DFT results

phonons alone in r²SCAN, at 300 K gives antiperovskite La<sub>3</sub>InO (spin-orbit: if heavy) a phonon-limited electrical resistivity at 300 K of 25.65 uOhm cm and a r2SCAN electron mean free path at 300 K, including any spin-orbit correction of 7.8 nm.